rev-vdW-DF2 run on Hg3GeF6 (space group P2/m) finished: unit-cell volume = 185.3 Å³, number of atoms in the cell = 10
r2SCAN+D3(BJ)-ATM+SOC run on Ti3MoAl2C2 (space group P3m1) finished: unit-cell volume = 107.7 Å³, number of formula units Z = 1
PBEsol run on Ba2SrCaTi4O12 (space group I4mm) finished: unit-cell volume (40 atoms) = 485.5 Å³, volume per atom = 12.14 Å³
PBEsol run on gamma-CuBr (space group F-43m) finished: unit-cell volume (Z = 4) = 173.8 Å³
r2SCAN run on Pt2 Zr1 (space group Immm) finished: unit-cell volume = 104.9 Å³, number of formula units Z = 2
PET-OMAD-S (machine-learned potential) run on Hf1 N1 Ta1 (space group Cmmm) finished: unit-cell volume = 170.1 Å³, number of formula units Z = 4, volume per atom = 14.18 Å³
r2SCAN+rVV10 run on Np1 Rb2 Sc2 Te6 (space group C2/m) finished: unit-cell volume (22 atoms) = 818.6 Å³, volume per atom = 37.21 Å³
r2SCAN run on MgZn2P2 (space group P42/nmc) finished: unit-cell volume = 768.8 Å³, number of atoms in the cell = 40
rSCAN run on Cu1 Ni1 (space group Pm-3m) finished: unit-cell volume = 21.91 Å³, number of atoms in the cell = 2
PET-OMat-S (machine-learned potential) run on Mg1 Pb2 Se4 Sn1 (space group C2/m) finished: unit-cell volume (Z = 2) = 435.4 Å³
PET-OMAD-S (machine-learned potential) run on B2 N1 P1 (space group Pmn21) finished: unit-cell volume = 68.14 Å³, number of atoms in the cell = 8
r2SCAN+rVV10 run on S3 Sb8 Se9 (space group P-1) finished: unit-cell volume (40 atoms) = 1087 Å³, volume per atom = 27.18 Å³
r2SCAN run on Au6 Cs1 Fr1 Se4 (space group C2/m) finished: unit-cell volume (24 atoms) = 765.5 Å³
r2SCAN run on Li2BaAs2 (space group I4/mmm) finished: unit-cell volume (Z = 2) = 220.5 Å³
r2SCAN run on Cu3 Si2 (space group R-3m) finished: unit-cell volume (hexagonal axes) = 183.0 Å³, number of atoms in the cell = 15
SCAN+rVV10 run on Al2 Ga1 In1 N4 (space group R3m) finished: unit-cell volume (hexagonal axes) = 283.8 Å³, number of formula units Z = 3
PBEsol run on Cd1 Cu2 Ge1 O4 (space group I4mm) finished: unit-cell volume = 191.1 Å³, number of atoms in the cell = 16
r2SCAN run on Ca2 Pt4 Sb3 Sn1 (space group P-4m2) finished: unit-cell volume (10 atoms) = 224.9 Å³
SevenNet-0 (machine-learned potential) run on β-tungsten trioxide (space group Pbcn) finished: unit-cell volume (32 atoms) = 460.8 Å³
r2SCAN run on Cd5 S1 Se1 Te3 (space group P1) finished: unit-cell volume (10 atoms) = 317.2 Å³, volume per atom = 31.72 Å³
LDA run on hafnon (hafnium silicate) finished: unit-cell volume = 253.3 Å³, number of atoms in the cell = 24
r2SCAN run on Au1 Ga1 La2 Rh1 (space group P21/m) finished: unit-cell volume (Z = 2) = 240.8 Å³
HSE06 run on Rb1 S1 Tl1 (space group R3m) finished: unit-cell volume (hexagonal axes, 9 atoms) = 316.1 Å³
r2SCAN+rVV10 run on H2 Na2 Te1 Zn1 (space group Pnma) finished: unit-cell volume (Z = 4) = 484.3 Å³